| Compound | Space group | Method | Result |
|---|---|---|---|
| cubic PtCuBi | F-43m, No. 216 | r²SCAN+rVV10 | conventional cell volume (Z = 4) 243.8 Å³ |
| Cd2SnPbP4 | I-4 | hybrid DFT (HSE06) | unit-cell volume 418.9 Å³; number of formula units Z 2 |
| hexagonal PtGe | P63/mmc, No. 194 | DFT-PBE | unit cell volume 70.56 Å³; number of atoms in the cell 4 |
| YSc2N3 | P-3m1 | PET-OMat-S (machine-learned potential) | unit cell volume (Z = 1) 75.48 Å³ |
| hexagonal SrCdSn | P63mc, No. 186 | DFT (r2SCAN) | volume of the unit cell (6 atoms) 175.5 Å³ |
| trigonal InAl2BSb4 | P3m1, No. 156 | DFT (LDA) | unit-cell volume (8 atoms) 214.9 Å³ |
| trigonal SnSiC2 | P3m1, No. 156 | DFT (LDA) | unit cell volume 100.8 Å³; number of atoms in the cell 8 |
| rhombohedral Ra2BiAt | R-3m, No. 166 | r²SCAN+rVV10 | cell volume V (hexagonal axes, 12 atoms) 621.1 Å³ |